{"formula": "ordered Mg₀.₅Hg₀.₅S", "sg": "Cm", "xc": "DFT-r2SCAN", "vibrational entropy S_vib at T = 50 K [J/(mol K)]": 13.8, "vibrational entropy S_vib at T = 100 K [J/(mol K)]": 28.4, "vibrational entropy S_vib at T = 200 K [J/(mol K)]": 52.4, "vibrational entropy S_vib at T = 298 K [J/(mol K)]": 69.6, "vibrational entropy S_vib at T = 600 K [J/(mol K)]": 102.8, "vibrational entropy S_vib at T = 1000 K [J/(mol K)]": 128.0}
{"formula": "PtPd₃B₂", "sg": "Pm", "xc": "DFT-r2SCAN", "E_hull [meV atom⁻¹]": 0.0, "energy of cohesion [eV/atom]": 5.36, "DOS at E_F [per eV per atom]": 0.27, "Sommerfeld constant without mass enhancement [mJ/(mol K²)]": 3.72, "theoretical density [g/cm³]": 11.57, "SOC-corrected formation energy [eV/atom]": -0.288}
{"formula": "PdCuZn", "sg": "I4mm", "case": "on the lattice of PdAuZn", "xc": "PBEsol+DMFT", "Sommerfeld coefficient [mJ/(mol K²)]": 2.223}
{"formula": "CaNi2Cd", "sg": "R-3m", "xc": "PBEsol+DMFT", "Sommerfeld coefficient [mJ/(mol K²)]": 6.076}